DFT results

compound; space group; system; method; remark; result
Y2CeRb3O6; No. 12; -; r²SCAN+U shifted to the HSE06 gap; -; "refractive index n (λ → ∞) 1.82; optical dielectric constant 3.32; RI at 589 nm 1.86; Δn (long-wavelength limit) 0.057; birefringence Δn at 589 nm 0.051; direct absorption edge (α = 1 μm⁻¹) 2.85 eV"
MoNb2O8; No. 1; -; HSE; -; "optical dielectric constant 4.48; RI 2.12; Δn 0.160; reflectance R (hν < E_g) 0.128; electronic polarizability 19.9 Å³ per formula unit"
Ga8Ir2Rh; No. 12; -; r²SCAN; -; "4p orbital population per Ga atom (occupied states) 1.9; E_F-referenced center of mass of the occupied Ga 4p partial DOS -4.38 eV"
SnCuAs; No. 156; -; HSE; -; computed band-gap energy (incl. SOC) 0.00 eV
Na2Fe2Cl7; P21; -; r²SCAN+U+rVV10; -; formation energy from the elements -1.4 eV/atom
C34H20F4O2; P-1; -; r²SCAN+rVV10; -; "main component V_zz of the EFG tensor at O 16.3 ×10²¹ V/m²; η_Q(O) 0.41; magnitude of the O quadrupole coupling constant 10.1 MHz; highest ν_NQR(O) 2.94 MHz"
In5NiTi; No. 123; -; r²SCAN; -; average volume per atom 20 Å^3/atom
SnSr2; No. 62; -; evGW0 from r²SCAN; -; minimum direct band gap (evGW0) 0.80 eV
AgF; No. 194; electron transport; HSE06 + spin-orbit coupling; -; "thermoelectric power at 600 K and a carrier density of 1e+18 cm⁻³ -477 μV/K; thermoelectric power at 600 K and a carrier density of 1e+19 cm⁻³ -282 μV/K; thermoelectric power at 600 K and a carrier density of 1e+20 cm⁻³ -112 μV/K"
SiP2O7; No. 176; interstitial hydrogen, at the defect's most favorable μ limit; r²SCAN with HSE06 band edges; -; midgap formation energy 2.16 eV
SnTi4C2Sb; No. 187; -; r²SCAN; metallic, and in good metals electrons carry most of the heat; "Pugh's ratio B/G 1.80; longitudinal sound velocity 6.31 km s⁻¹; sound velocity v_T (shear mode) 3.57 km s⁻¹; average sound velocity 3.97 km s⁻¹; Debye temperature T_D 480 K; minimum lattice contribution to the thermal conductivity 1.2 W/m·K"
orthorhombic Sb2Se3; No. 62; bromine dopant on a selenium site, Wyckoff position 4c at (0.21, 0.25, 0.31), growth conditions giving the defect its lowest formation energy; r²SCAN+rVV10 with HSE06 band edges; -; midgap formation energy 0.24 eV
Th3Pt; Cmcm; -; r²SCAN; -; "ω_p 3.82 eV; rms band velocity at the Fermi level 3.86 ×10⁵ m/s; λ × ρ_0 14.1 ×10⁻¹⁶ Ω m²; plasma frequency along the direction where it is lowest 3.50 eV; maximum plasma energy ħω_p 4.21 eV; electrical resistivity times electron mean free path (ρ·λ) for transport along the best axis 11.4 ×10⁻¹⁶ Ω m²"
MnFe2Si; Fm-3m; -; RPA@PBEsol; doubtful: it includes the strain energy of another functional's geometry; formation energy from the elements -0.2 eV/atom
HfSnS3Te; No. 156; -; rev-vdW-DF2; -; formation energy from the elements -0.9 eV/atom
BeAgSrF5; No. 63; -; r²SCAN; -; "mean Bader basin volume V_Bader of Ag 23.1 Å^3; mean Bader basin volume V_Bader of Sr 17.2 Å^3; mean Bader basin volume V_Bader of Be 1.3 Å^3; mean Bader basin volume V_Bader of F 16.3 Å^3"